Task: estimate the r2SCAN result for intermetallic Ta<sub>4</sub>Bi (space group P4/nmm).
Answer: total spin moment 0.00 μB/formula unit

Q: What does r2SCAN give for Mn<sub>3</sub>Fe<sub>2</sub>N<sub>3</sub> (manganese iron nitride) (space group I4/mmm)?
A: The total magnetic moment is 0.00 μB/formula unit.

Task: estimate the r2SCAN result for Li<sub>2</sub>ZrWO<sub>6</sub> (lithium zirconium tungsten oxide) (space group R3).
Answer: magnetic moment 0.00 μB/formula unit

Q: What does r2SCAN give for HfAl (space group P4/mmm)?
A: The total magnetic moment is 0.00 μB per formula unit.

Q: What does r2SCAN give for Hf15RhSi16 (space group Cm)?
A: The total spin moment is 0.00 μB/formula unit.

Q: What does WC give for Heusler FeCo2Ge (space group Fm-3m)?
A: The total spin moment is 5.27 μB per formula unit.

Task: estimate the PBEsol result for YMnFeGe2 (space group F222) (remark: another spin order may be lower).
Answer: magnetic moment per formula unit 3.03 μB

Task: estimate the r²SCAN+D4 result for GaTa<sub>52</sub>Se<sub>27</sub> (gallium tantalum selenide) (space group P1).
Answer: total magnetic moment per formula unit 0.00 μB

Q: What does PBE give for intermetallic BaMg<sub>2</sub>FeCu<sub>8</sub> (space group P6<sub>3</sub>/mmc)?
A: The total magnetic moment per formula unit is 0.00 Bohr magnetons.

Task: estimate the r²SCAN+rVV10 result for Hg<sub>2</sub>O (mercury oxide) (space group P-1).
Answer: magnetic moment 0.00 μB per formula unit

Task: estimate the r2SCAN result for Be2Al6O11 (space group C2/c).
Answer: net magnetic moment 0.00 μB/formula unit

Q: What does r2SCAN give for intermetallic La<sub>3</sub>Th<sub>4</sub>Ga<sub>3</sub> (space group P4bm) (remark: the magnetic order is undecided)?
A: The magnetic moment is 0.22 μB/formula unit.

Q: What does PBE give for A15 GaV<sub>3</sub> (space group Pm-3n) (remark: other calculations of this phase find no net moment)?
A: The magnetic moment per formula unit is 0.78 μB.

Q: What does r2SCAN give for AcBO<sub>3</sub> (space group Pnma)?
A: The total magnetic moment is 0.00 μB per formula unit.

Task: estimate the r2SCAN result for Ca<sub>7</sub>FeRu<sub>16</sub>O<sub>48</sub> (calcium iron ruthenium oxide) (space group P-31m) (remark: the magnetic order is undecided).
Answer: total magnetic moment per formula unit 4.00 Bohr magnetons

Task: estimate the LDA result for Ca<sub>3</sub>Rh<sub>4</sub>Ge<sub>4</sub> (calcium rhodium germanide) (space group I-43m).
Answer: total magnetic moment per formula unit 0.00 Bohr magnetons

Q: What does r²SCAN+rVV10 give for VO2(NO3) (space group P21/m)?
A: The magnetic moment per formula unit is 0.00 μB.

Task: estimate the mTASK result for Mn2CAs2O2 (space group C2/m, monoclinic).
Answer: total magnetic moment per formula unit 0.00 Bohr magnetons

Q: What does r2SCAN give for intermetallic FeCo<sub>4</sub>Sn<sub>5</sub> (space group P4/mmm) (remark: another spin order may be lower)?
A: The net magnetic moment is 4.56 μB per formula unit.

Task: estimate the r2SCAN result for La5Bi2O12 (space group C2/m).
Answer: magnetic moment 0.00 μB/formula unit

Q: What does r2SCAN give for Cs<sub>3</sub>LiS<sub>2</sub> (cesium lithium sulfide) (space group P2<sub>1</sub>/m)?
A: The total magnetic moment per formula unit is 0.00 μB.

Task: estimate the HSE06+D3 result for orthorhombic GeS (space group Pnma).
Answer: magnetic moment 0.00 μB/formula unit

Task: estimate the r2SCAN result for NbO<sub>8</sub>Se<sub>2</sub>Y (space group Cmce).
Answer: total magnetic moment 0.00 μB/formula unit

Task: estimate the r²SCAN+U result for MgMnScO4 (space group P4/nmm) (remark: the magnetic order is undecided).
Answer: net magnetic moment 3.94 μB per formula unit

Task: estimate the r²SCAN+rVV10 result for Cs<sub>2</sub>Se<sub>4</sub>Te (space group C2/m).
Answer: magnetic moment 0.00 μB/formula unit

Task: estimate the WC result for intermetallic Fe<sub>2</sub>CoCu (space group Pmmm) (remark: another spin order may be lower).
Answer: total magnetic moment 6.15 μB per formula unit

Task: estimate the r2SCAN result for Ag3YCl6 (space group R-3).
Answer: net moment 0.00 μB/formula unit

Task: estimate the HSE06 result for orthorhombic GdO<sub>3</sub>Sc (remark: other calculations of this phase find no net moment).
Answer: magnetic moment 7.0 μB per formula unit

Task: estimate the PBEsol result for Ba<sub>2</sub>CoZnN<sub>2</sub> (barium cobalt zinc nitride) (space group Pmmm).
Answer: total spin moment 0.00 μB per formula unit

Q: What does HSEsol give for In<sub>2</sub>STe<sub>2</sub> (space group Imm2)?
A: The total magnetic moment per formula unit is 0.00 Bohr magnetons.

Q: What does r2SCAN give for intermetallic CaNi<sub>2</sub>Al (space group Fm-3m)?
A: The net moment per formula unit is 0.00 μB.

Q: What does r²SCAN+rVV10 give for AgPb<sub>3</sub>BiTe<sub>5</sub> (silver lead bismuth telluride) (space group Cm)?
A: The net moment per formula unit is 0.00 μB.